Computed values

Crystal & Space group & Theory & Result \\
\hline
SrAg$_{2}$GeS$_{3}$Se & P2$_{1}$, no. 4 & DFT-PBEsol & mean atomic volume 22.5 Å^3/atom \\
Ag$_{2}$S & Cmcm, no. 63 & r²SCAN shifted to the HSE06 gap & calculated absorption edge offset above E$_{g}$ 0.18 eV; absorption threshold for vertical transitions at α = 10 μm⁻¹ 2.82 eV; direct contribution to the absorption coefficient at 589 nm 0.00 per μm; maximum theoretical PV efficiency for a 0.5-micrometer-thick absorber (direct absorption only) 14.2 % \\